| compound | symmetry | theory | ε″ (interband, 3 eV) | ε″ (interband, 5 eV) |
|---|---|---|---|---|
| Sc<sub>2</sub>ZrN<sub>3</sub> | #164 | r2SCAN | 3.0 | 6.2 |
| BaAu4Ge2 | C2/m | r2SCAN | 13 | 6.3 |